Computed values

Calculations on CoCu4Al7 (Cmm2) (at 16 GPa) with r2SCAN yield a lattice constant a of 4.508 Å, a lattice parameter b of 8.092 Å, a cell parameter along the c axis of 8.167 Å, a crystallographic density Dx of 5.596 g cm⁻³, an average nearest-neighbour interatomic distance of 2.335 Å and a min. Cu–1NN distance of 2.254 Å. Calculations on monoclinic gadolinium tungsten oxide (Gd2WO6) (P2/c) with r2SCAN yield a stiffness matrix element C44 of 80.1 GPa, a stiffness matrix element C55 of 80.5 GPa, a stiffness matrix element C66 of 58.9 GPa, a stiffness matrix element C15 of -6.3 GPa, a stiffness matrix element C25 of -10.5 GPa and a stiffness matrix element C35 of -23.6 GPa.